tetragonal Os2SrK2O7 in I4/mmm by r²SCAN → ΔHf -1.8 eV per atom